- SnTaS4 (tin tantalum sulfide) (space group No. 12): r²SCAN+rVV10 (remark: metallic, and in good metals electrons carry most of the heat) B/G 1.45, longitudinal speed of sound 3.60 km/s, vt 2.16 km/s, average sound speed v_avg 2.39 km/s, θD 254 K, minimum lattice thermal conductivity 0.56 W m⁻¹ K⁻¹
- In3PuS6 (space group P21/m): r2SCAN distance between the nearest indium and sulfur atoms 2.54 Å, distance between the nearest plutonium and sulfur atoms 2.79 Å
- Hg2PdBr8 (mercury palladium bromide) (space group No. 12): r²SCAN+rVV10 ΔHf -0.38 eV per atom
- Mg2ZnO3 (magnesium zinc oxide) (space group No. 36), Li substitutional on Zn: HSE06 (remark: further charges may be stable) charge-state transition level (−/0) referenced to the VBM 0.86 eV, charge-state transition level (−/0) under the CBM 3.44 eV
- orthorhombic CsAgCl2, native Cl interstitial: r²SCAN+rVV10 with HSE06 band edges (remark: further charges may be stable) zero-phonon transition energy for electron capture by the q = 0 defect 2.07 eV, reorganization energy for electron capture by the q = 0 defect 0.84 eV, average vibrational quantum for electron capture by a centre of charge 0 25 meV, lower bound on the Huang–Rhys factor S for electron capture in charge state 0 33.7, classical activation energy for non-radiative electron capture by a centre of charge 0 0.44 eV, peak photon energy emitted if electron capture by the 0 charge state is radiative 1.22 eV
- RhAu2Zn3 intermetallic (space group No. 123), (100)-oriented surface, RhAu2 termination above 3 Zn and, on the other side, 3 Zn termination above RhAu2: r2SCAN mean E_surf 1.46 J/m², mean surface stress (fxx + fyy)/2 (tension positive) 1.3 N/m
- In3GaAs2Sb2 (space group No. 38): PBEsol volume per atom 29.9 Å3/atom
- C12H12CdO6 (space group C2/c): r²SCAN+rVV10 mean Bader basin volume V_Bader of Cd 15.7 Å^3, mean Bader basin volume V_Bader of H 4.7 Å^3, mean Bader basin volume V_Bader of C 9.9 Å^3, mean Bader basin volume V_Bader of O 16.5 Å^3
- Ga2AlNP2 (space group No. 119), -2.4% biaxial strain in the (001) plane: HSE06 calculated minimum direct band gap 1.295 eV
- CaAl2SiO4(OH)4 (space group I41/a), at 300 K: r2SCAN cubic-to-harmonic force ratio in percent at classical thermal displacements 15
- Zr3VPt12 (space group P4/mmm): r2SCAN ΔHf -0.95 eV per atom
- Hf2TiO5 (hafnium titanium oxide) (space group No. 36), at 4 GPa: PBEsol (remark: doubtful: it relaxed to a cell whose proportions differ from the given one's by over 8%) DOS within ~0.4 eV of EF 0.399 states/eV per atom, spin polarization P close to the Fermi level 11.43 %, largest local magnetic moment (spin contribution) 0.383 μB
- RbPuVS4 (rubidium plutonium vanadium sulfide) (space group No. 11): HSE06 calculated energy band gap 1.53 eV
- VCr4Mn5 (space group P4/mmm): r2SCAN mean Bader basin volume V_Bader of V 12.1 Å^3, mean Bader basin volume V_Bader of Cr 13.7 Å^3, mean Bader basin volume V_Bader of Mn 14.6 Å^3
- MgCrRh2 intermetallic (space group No. 225): r²SCAN + SOC magnetocrystalline anisotropy constant -0.23 MJ/m³, E_MAE -0.080 meV per magnetic atom
- B4NP2As (space group R3m): GFN1-xTB (tight binding) lowest q = 0 optical phonon frequency ν_opt (minus sign if imaginary) 123.4 cm-1
- CrIrGa2 (space group Fm-3m): r²SCAN + SOC orbital moment per Cr atom (M ∥ a) 0.016 μB, orbital moment per Ga atom (M ∥ a) 0.003 μB
- wurtzite zinc oxide, F substitutional on O, in the growth that favours it most: r²SCAN with HSE06 band edges (remark: further charges may be stable) defect formation energy at the valence band maximum (q = +1) -2.04 eV, defect formation energy at the valence band maximum (q = 0) 0.45 eV
- NiGe3 (nickel germanide) (space group No. 164): r2SCAN ΔHf -0.07 eV per atom
- C2H24Co2N22O8 (space group No. 2): HSE06 calculated direct band gap 3.54 eV, calculated band gap with SOC 3.54 eV
- Ti2Ru5SiB2 (space group No. 127): r2SCAN occupation n_2p per B atom 2.4, occupied B 2p band center relative to the Fermi level -4.32 eV
- Ag2Mg2SeO6 (space group No. 12): r2SCAN Ag-site Vzz -17.9 ×10²¹ V/m², quadrupole asymmetry parameter for silver 0.12, Mg-site Vzz 1.20 ×10²¹ V/m², quadrupole asymmetry parameter for magnesium 0.03, magnitude of CQ(Mg) 5.78 MHz, max. NQR freq. (Mg) 1.73 MHz
- Pd7GaAs2Te2 (space group I4/mmm): r2SCAN worst-axis ρ0λ 61.3 ×10⁻¹⁶ Ω m²
- AlN (space group Fm-3m), Zn substituting for Al, 1 in 16: HSE06 (remark: doubtful) net spin magnetisation per cell 1 μB